1. Hf2ZrTiO8 (C222, no. 21): DFT-PBEsol unit cell volume 317.6 Å³, number of formula units Z 2
2. AgPa3O8 (P-3m1, no. 164): r²SCAN+rVV10 volume of the conventional unit cell 161.5 Å³, number of atoms in the cell 12, volume per atom 13.46 Å³
3. c-Zr3N4 (I-43d): RPBE volume of the unit cell (Z = 4) 319.5 Å³
4. BaNbSbO6 (Cm, no. 8): r²SCAN+D3(BJ) conventional cell volume 282.8 Å³, number of formula units Z 2
5. NbInGa (Cmcm): r²SCAN+SOC unit cell volume 220.3 Å³, number of atoms in the cell 12
6. BaPb3 (P63/mmc, no. 194): r²SCAN+rVV10 cell volume V 268.0 Å³, number of formula units Z 2
7. KNaPdAs2 (Cmcm): DFT-PBEsol unit-cell volume 479.8 Å³, number of atoms in the cell 20
8. Ca3MgPt8 (R-3m, no. 166): DFT (r2SCAN) cell volume (hexagonal axes) 667.4 Å³, number of atoms in the cell 36, volume per atom 18.54 Å³
9. Ti5WGe2Si2 (Cmmm, no. 65): PET-OMAD-S (machine-learned potential) cell volume 300.1 Å³, number of atoms in the cell 20, volume per atom 15.00 Å³
10. RbScGeBr3Cl3 (P1): DFT-PBEsol cell volume 296.4 Å³, number of atoms in the cell 9
11. GeB2O3F2 (P31m, no. 157): DFT (r2SCAN) unit cell volume 79.28 Å³, number of formula units Z 1
12. CsTlGe2Te3 (P213): r²SCAN+rVV10 unit cell volume 1060 Å³, number of formula units Z 4, volume per atom 37.87 Å³